Calculated properties

r²SCAN gives Zr3NiIr2ZnGa2 (Amm2) a conventional cell volume of 298.4 Å³ and a number of formula units Z of 2.

GGA-PBEsol predicts that Ti4NiGaN2 (P-6m2) has a unit cell volume (8 atoms) of 96.96 Å³ and a volume per atom of 12.12 Å³.

GGA-PBE gives Mg6CuS7 (R-3m) a unit-cell volume (hexagonal axes) of 732.1 Å³ and a number of atoms in the cell of 42.

r2SCAN+rVV10 gives Cs2TiAs2 (Ibam) a volume of the conventional unit cell of 733.6 Å³ and a number of formula units Z of 4.